DFT results

| Compound | Space group | Method | Remark | Result |
|---|---|---|---|---|
| trigonal CaMn2As2 | P-3m1, #164 | TM | not the ground state | cell volume V 93.52 Å³; number of formula units Z 1; volume per atom 18.70 Å³ |
| OsNbO2(PO4)2 | P-1 | r²SCAN | - | cell volume V (14 atoms) 172.8 Å³ |
| orthorhombic NiPd2As2 | Ibam, #72 | r²SCAN | - | cell volume V (Z = 4) 307.0 Å³ |
| monoclinic Y3SbAsSe | C2, #5 | OFR2 | - | cell volume V (12 atoms) 304.8 Å³ |
| monoclinic Zr2W2N3 | C2/m, #12 | HSE06 | - | cell volume V (Z = 2) 170.9 Å³ |
| Zn4Si10O23F2 | C2 | HSEsol | - | cell volume V (Z = 2) 1094 Å³ |
| orthorhombic NaMg3CdP3 | Pmm2, #25 | PBEsol | - | cell volume V (Z = 1) 178.9 Å³ |
| luzonite-type InGa3P4 | P-43m, #215 | GFN1-xTB (tight binding) | - | cell volume V 185.0 Å³; number of formula units Z 1 |